VTiTaB3 [Imm2] | PET-OMat-S (machine-learned potential) | lowest optical phonon at the zone centre (negative if imaginary): 195.9 cm⁻¹
orthorhombic SrPt<sub>2</sub>Al [Pnma] | DFT (r2SCAN) | energy of formation: -1.01 eV/atom
Ag2HgGeO4 [Fmm2, orthorhombic] | DFT (r2SCAN) | energy of formation: -0.75 eV/atom
monoclinic K<sub>2</sub>HfF<sub>6</sub> [C2/c] | DFT (r2SCAN) | bulk over shear modulus: 2.12 | longitudinal sound speed: 4.05 km/s | transverse sound speed: 2.18 km/s | mean sound speed: 2.43 km/s | Debye temperature: 299 K | minimum lattice thermal conductivity: 0.80 W/(m K)
tetragonal HgCd<sub>3</sub>Te<sub>4</sub> [I-42m], Te-on-Cd antisite, Wyck. 2b, frac. coords. 0 0 0.5 | r²SCAN+rVV10 with HSE06 band edges | emission width at 300 K (electron capture at charge +1): 0.34 eV
Sr2ScAlS5 [Cmc2_1, orthorhombic] | DFT (r2SCAN) | energy above hull: 12 meV/atom | cohesive energy: 4.98 eV/atom | density: 3.28 g/cm³
wurtzite GaAs [P6<sub>3</sub>mc] | DFT (r2SCAN) | mean electron mass: 0.07 m_e; vs lab value: GaAs (F-43m): electron mass = 0.065 m_e (Gamma valley)
tetragonal TaV<sub>2</sub>Ir [P4<sub>2</sub>/mmc], 193Ir Mössbauer resonance | DFT (r2SCAN) | isomer shift against Ir metal (Ir): 2.01 mm/s